Simulation summary

We ran r2SCAN+rVV10 on Ba4IrPd in C2/c and found that its inverse volume compressibility is 5.4 GPa.

When monoclinic La1 O1 S2 V1 in C2/m, monoclinic is calculated with r2SCAN, the inverse volume compressibility is 109 GPa.

When monoclinic Au1 Sc1 Sn1 Te3 in P21/m, monoclinic is calculated with r2SCAN+rVV10, the inverse volume compressibility is 32.8 GPa.

We ran r2SCAN on orthorhombic Sc1 Y2 Zr1 in Amm2, orthorhombic and found that its inverse volume compressibility is 47.2 GPa.

We ran r2SCAN on orthorhombic BaNb2O6 (barium metaniobate) in Pbam, orthorhombic and found that its inverse volume compressibility is 117 GPa.